Computed values

Task: estimate the r2SCAN result for ZrCoNi (space group Imma, #74).
Answer: number of 4d electrons per zirconium atom in filled states 3.2, occupied Zr 4d band center relative to the Fermi level -2.59 eV, number of 3d electrons per cobalt atom in filled states 7.8, occupied Co 3d band center relative to the Fermi level -2.43 eV, number of 3d electrons per nickel atom in filled states 8.8 and occupied Ni 3d band center relative to the Fermi level -2.31 eV

Q: What does r²SCAN+U give for MnAlGeO5 (space group Pnnm, #58)?
A: The Al quadrupolar coupling constant CQ (absolute value) is 3.20 MHz, the position of the highest-frequency peak in the aluminum NQR spectrum is 0.880 MHz, the electric field gradient Vzz at Ge is 6.96 ×10²¹ V/m², the η of the EFG at Ge is 0.24, the Ge quadrupolar coupling constant CQ (absolute value) is 33.0 MHz and the position of the highest-frequency peak in the germanium NQR spectrum is 5.47 MHz.